Calculated properties

alpha-quartz GeO2 (P3121), Al on Ge's site by DD-RSH-CAM => emission width at 300 K (electron capture at charge 0) 0.87 eV
Ac3Si2S8I (C2/c), S-on-Si antisite (S_Si) by r2SCAN+rVV10 with HSE06 band edges (remark: further charges may be stable) => emission width at 300 K (electron capture at charge -1) 0.51 eV
La2Zn2O5 (Pnma), N-for-O substitution (N_O), site 4c at 0.4 0.25 0.88 by r2SCAN with HSE06 band edges (remark: further charges may be stable) => emission width at 300 K (electron capture at charge 0) 0.53 eV
MgCdO2 (R3m), Ni on Mg's site by r2SCAN with HSE06 band edges (remark: further charges may be stable) => emission width at 300 K (hole capture at charge 0) 0.52 eV
InF3 (R-3c), interstitial Cu atom (Cu_i) by r2SCAN with HSE06 band edges (remark: further charges may be stable) => emission width at 300 K (hole capture at charge +1) 0.79 eV
monoclinic GaAlO3, native Al interstitial (Al_i) by r2SCAN with HSE06 band edges (remark: further charges may be stable) => emission width at 300 K (hole capture at charge +1) 0.77 eV
ζ-Nb2O5, F-for-O substitution (F_O), site 8f at 0.11 0.45 0.97 by r2SCAN with HSE06 band edges (remark: further charges may be stable) => emission width at 300 K (hole capture at charge 0) 0.54 eV
As2O5 (P41212), Si on As's site, site 4a at 0.72 0.72 0 by r2SCAN with HSE06 band edges (remark: further charges may be stable) => emission width at 300 K (electron capture at charge 0) 0.74 eV
HfZr3O8 (P1), Al on Zr's site, site 1a at 0.53 1.0 0.5 by r2SCAN with HSE06 band edges => emission width at 300 K (electron capture at charge 0) 0.68 eV
SbPS4 (P-1), Cl-for-S substitution (Cl_S), site 2i at 0.24 0.63 0.66 by r2SCAN+rVV10 with HSE06 band edges => emission width at 300 K (electron capture at charge 0) 0.58 eV
Nb2Pd3Se8 (Pbam), F-for-Se substitution (F_Se), site 4h at 0.07 0.38 0.5 by r2SCAN with HSE06 band edges => emission width at 300 K (hole capture at charge 0) 0.19 eV
Au2O3 (Fdd2), F on O's site, site 8a at 0 0 0.06 by r2SCAN with HSE06 band edges => emission width at 300 K (hole capture at charge 0) 0.24 eV
CaIn2O4 (Fd-3m), Li-for-Ca substitution (Li_Ca) by r2SCAN with HSE06 band edges (remark: further charges may be stable) => emission width at 300 K (electron capture at charge 0) 0.61 eV
ScF3 (Pm-3m), F-site vacancy (V_F) by r2SCAN with HSE06 band edges => emission width at 300 K (hole capture at charge 0) 0.85 eV
Ag2CdO4 (I41/a), Ag on Cd's site by r2SCAN with HSE06 band edges => emission width at 300 K (electron capture at charge +1) 0.28 eV
zircon (ZrSiO4), Gd-for-Zr substitution (Gd_Zr) by r2SCAN with HSE06 band edges (remark: further charges may be stable) => emission width at 300 K (electron capture at charge 0) 0.69 eV
Pb4ZrTi3O12 (I4mm), Al-for-Ti substitution (Al_Ti), site 4b at 0 0.5 0.27 by r2SCAN with HSE06 band edges (remark: further charges may be stable) => emission width at 300 K (electron capture at charge 0) 0.58 eV
Bi14O16(SeO4)5 (C2), N-for-O substitution (N_O), site 4c at 0.19 0.76 0.95 by r2SCAN with HSE06 band edges => emission width at 300 K (electron capture at charge 0) 0.55 eV
baghdadite (Ca3ZrSi2O9), O-site vacancy (V_O), site 4e at 0.34 0.61 0.02 by r2SCAN with HSE06 band edges => emission width at 300 K (hole capture at charge +1) 0.72 eV
hexagonal CsCdBr3, O-for-Br substitution (O_Br) by r2SCAN+rVV10 with HSE06 band edges => emission width at 300 K (electron capture at charge 0) 0.65 eV
Y3CuGeS7 (P63), Zr-for-Y substitution (Zr_Y) by r2SCAN with HSE06 band edges => emission width at 300 K (hole capture at charge 0) 0.31 eV
ZrTiO4 (P2/c), native Ti interstitial (Ti_i) by r2SCAN with HSE06 band edges (remark: further charges may be stable) => emission width at 300 K (hole capture at charge +3) 0.60 eV
Y3ScO6 (Ia-3), Mg-for-Y substitution (Mg_Y) by r2SCAN with HSE06 band edges (remark: further charges may be stable) => emission width at 300 K (electron capture at charge 0) 0.65 eV
CdZnTe2 (P3m1), Fe-for-Zn substitution (Fe_Zn) by r2SCAN+rVV10 with HSE06 band edges => emission width at 300 K (hole capture at charge -1) 0.21 eV
ZnSnF6 (R-3), Zn-site vacancy (V_Zn) by r2SCAN with HSE06 band edges => emission width at 300 K (electron capture at charge -1) 0.84 eV
YF3 (P63/m), interstitial F by r2SCAN with HSE06 band edges => emission width at 300 K (electron capture at charge 0) 0.90 eV
CaTi2O4-type MgAl2O4, Li-for-Mg substitution (Li_Mg) by r2SCAN with HSE06 band edges (remark: further charges may be stable) => emission width at 300 K (electron capture at charge 0) 0.83 eV
Ga4SiO8 (C2/m), N on O's site, site 4i at 0.35 0 0.54 by r2SCAN with HSE06 band edges => emission width at 300 K (electron capture at charge 0) 0.73 eV
ZrSnS3 (Pnma), In-for-Sn substitution (In_Sn) by r2SCAN+rVV10 with HSE06 band edges => emission width at 300 K (electron capture at charge 0) 0.34 eV
alpha-BeO, vanadium-for-Be substitution by r2SCAN with HSE06 band edges => emission width at 300 K (hole capture at charge 0) 0.84 eV
Ca2SnO4 (Pbam), Ca-on-Sn antisite (Ca_Sn) by HSE06 => emission width at 300 K (electron capture at charge -1) 0.58 eV
Ba2CaPd3O6 (Fmmm), Co-for-Pd substitution (Co_Pd), site 8g at 0.33 0 0 by r2SCAN with HSE06 band edges (remark: further charges may be stable) => emission width at 300 K (electron capture at charge +1) 0.55 eV